{"compound": "film of P63/mmc RhTe(10-10) on I-42d MgSiAs2(101)", "method": "r2SCAN+rVV10", "shortest distance across the interface [angstrom]": 2.50, "dipole-induced potential shift at the interface [eV]": 0.52}
{"compound": "CdP2", "space_group": "I4122, No. 98", "system": "C_{P} defect, optimal growth conditions for forming the defect", "method": "r2SCAN with HSE06 band edges", "remark": "further charges may be stable", "E_f(q = +1, E_F = E_VBM) [eV]": 2.42, "E_f(q = 0, E_F = E_VBM) [eV]": 2.90, "E_f(q = -1, E_F = E_VBM) [eV]": 3.32}
{"compound": "BaPtZn2(112) surface", "space_group": "Cmcm, No. 63", "method": "DFT-r2SCAN", "work function [eV]": 2.78}
{"compound": "NiSbAs", "space_group": "Pmn21, No. 31", "method": "r2SCAN+DMFT at 600 K with a fixed double counting, paramagnetic", "E_g (DMFT, paramagnetic) [eV]": 0.0, "DMFT mass renormalization": 1.11, "DMFT Sommerfeld coefficient per mole of formula units [mJ/(mol K²)]": 3.5, "largest equal-time local moment along one axis in DMFT [μ_B]": 1.01, "largest dynamically screened local magnetic moment along a single axis in the paramagnetic phase (DMFT) [μ_B]": 0.05}
{"compound": "KAu2P", "space_group": "I-42d, No. 122", "method": "HSE03", "calculated band-gap energy [eV]": 1.29}
{"compound": "MnCo5Pt6", "space_group": "P2/m, No. 10", "method": "DFT-r2SCAN", "partial DOS of Mn 3d states at E_F per eV and Mn atom": 0.23, "partial DOS of Co 3d states at E_F per eV and Co atom": 0.84, "partial DOS of Pt 5d states at E_F per eV and Pt atom": 0.30}
{"compound": "Zn3ScAlO6", "space_group": "R3m, No. 160", "method": "DFT-r2SCAN", "energy above hull (E_hull) [meV per atom]": 38, "cohesive energy (E_coh) [eV/atom]": 5.15, "density ρ [g cm⁻³]": 4.92}
{"compound": "HfPtAu", "space_group": "P4/nmm, No. 129", "method": "DFT-r2SCAN", "L*": 71, "CIELAB a*": -1, "color parameter b*": -6, "C*_ab": 6}
{"compound": "TlScP2S7", "space_group": "C2, No. 5", "method": "r2SCAN+rVV10", "energy above hull (E_hull) [meV per atom]": 0.0, "cohesive energy (E_coh) [eV/atom]": 3.99, "density ρ [g cm⁻³]": 3.37, "energy of formation including the spin-orbit interaction [eV/atom]": -0.777}
{"compound": "Th3Pd4", "space_group": "R-3, No. 148", "method": "DFT-r2SCAN", "cell volume per atom [Å3/atom]": 22.8}
{"compound": "Ni4Pt4Cu", "space_group": "I4/mmm", "system": "+3% biaxial strain in the (110) plane", "method": "DFT-r2SCAN", "DOS within ~0.2 eV of E_F [states/eV per atom]": 1.067, "spin polarisation near the Fermi level [%]": -63.83, "largest on-site spin moment [μ_B]": 0.879}
{"compound": "beta-BaZrF6", "system": "+1.5% isotropic strain within the (001) plane", "method": "PET-OMat-S (machine-learned potential)", "lowest zone-center optical phonon frequency (negative if imaginary) [cm-1]": 51.95}
{"compound": "RbSb4F13", "space_group": "I4/m, No. 87", "system": "free holes", "method": "r2SCAN + SOC", "remark": "The holes are so heavy that they may hop rather than move in bands, which the calculation assumes", "thermopower at 900 K for a doping level of 1e+18 cm⁻³ [uV/K]": 846, "thermopower at 900 K for a doping level of 1e+19 cm⁻³ [uV/K]": 648, "thermopower at 900 K for a doping level of 1e+20 cm⁻³ [uV/K]": 450, "thermopower at 900 K for a doping level of 1e+21 cm⁻³ [uV/K]": 252}
{"compound": "La2PdAu3Si4", "space_group": "P-4m2, No. 115", "method": "DFT-r2SCAN", "imaginary dielectric function ε_2 (interband only) at 3 eV": 12, "imaginary dielectric function ε_2 (interband only) at 5 eV": 7.3}
{"compound": "β-AgI", "method": "r2SCAN+rVV10 and r2SCAN", "remark": "signs depend on the cell's orientation", "piezoelectric charge constant (d15) [pC/N]": -39.3, "piezoelectric charge constant (d31) [pC/N]": -11.1, "piezoelectric charge constant (d33) [pC/N]": 20.9}
{"compound": "Ag2MnSnCl6", "space_group": "R-3, No. 148", "method": "r2SCAN+U+rVV10 shifted to the HSE06 gap", "ordinary refractive index at 589 nm": 2.09, "index of refraction along c at a wavelength of 589 nm": 2.11}
{"compound": "Hf3Ru4Ge", "space_group": "Pmmm, No. 47", "method": "DFT-r2SCAN", "cell volume per atom [Å3/atom]": 16.0}
{"compound": "BaV(AsO4)2", "space_group": "C2/m, No. 12", "method": "r2SCAN+U shifted to the HSE06 gap", "lowest photon energy with direct absorption coefficient α_dir ≥ 1 μm⁻¹ [eV]": 3.26, "calculated onset–gap separation (E_onset − E_gap) [eV]": 0.21, "lowest photon energy with direct absorption coefficient α_dir ≥ 10 μm⁻¹ [eV]": 4.43, "direct absorption coefficient at 589 nm [per μm]": 0.00, "photovoltaic efficiency limit of a 0.5 μm film from direct optical transitions [%]": 1.1}
{"compound": "LuMnF7", "space_group": "P21/m", "method": "r2SCAN+U shifted to the HSE06 gap", "lowest photon energy with direct absorption coefficient α_dir ≥ 1 μm⁻¹ [eV]": 4.87, "calculated onset–gap separation (E_onset − E_gap) [eV]": 0.14, "lowest photon energy with direct absorption coefficient α_dir ≥ 10 μm⁻¹ [eV]": 5.17, "direct absorption coefficient at 589 nm [per μm]": 0.00, "photovoltaic efficiency limit of a 0.5 μm film from direct optical transitions [%]": 0.0}
{"compound": "SrP2S6", "space_group": "C2/c, No. 15", "method": "r2SCAN+rVV10", "F_vib including zero-point energy at 50 K [meV per atom]": 47, "F_vib including zero-point energy at 100 K [meV per atom]": 43, "F_vib including zero-point energy at 200 K [meV per atom]": 27, "F_vib including zero-point energy at 298 K [meV per atom]": 1, "F_vib including zero-point energy at 600 K [meV per atom]": -116, "F_vib including zero-point energy at 1000 K [meV per atom]": -330}
{"compound": "TiMo7", "space_group": "P4/mmm", "method": "DFT-r2SCAN", "shear modulus of elasticity [GPa]": 109, "Young's modulus of elasticity [GPa]": 285, "transverse contraction ratio": 0.31, "density ρ [g cm⁻³]": 9.57, "bulk modulus under hydrostatic loading [GPa]": 252, "elastic anisotropy (universal index)": 0.34}
{"compound": "SrRh2Ga2B", "space_group": "P4/mmm, No. 123", "method": "DFT-r2SCAN", "V_zz(Ga) [×10²¹ V/m²]": -2.31, "Ga quadrupolar asymmetry parameter η_Q": 0.00, "size of the Ga NMR quadrupolar coupling C_Q [MHz]": 9.57, "highest-frequency Ga NQR line [MHz]": 4.79, "V_zz(B) [×10²¹ V/m²]": 1.88, "B quadrupolar asymmetry parameter η_Q": 0.00}
{"compound": "BaSrPuO6", "space_group": "P312", "method": "r2SCAN shifted to the HSE06 gap + SOC", "n(0)": 2.03, "ε_inf": 4.12, "refractive index at 589 nm": 2.27, "zero-frequency electronic birefringence Δn(0)": 0.068, "refractive-index anisotropy at 589 nm": 0.042, "lowest photon energy with direct absorption coefficient α_dir ≥ 1 μm⁻¹ [eV]": 2.15}
{"compound": "La2MgPd3Be12", "space_group": "P6/mmm, No. 191", "method": "DFT-r2SCAN", "magnetization M [μB per atom]": 0.00}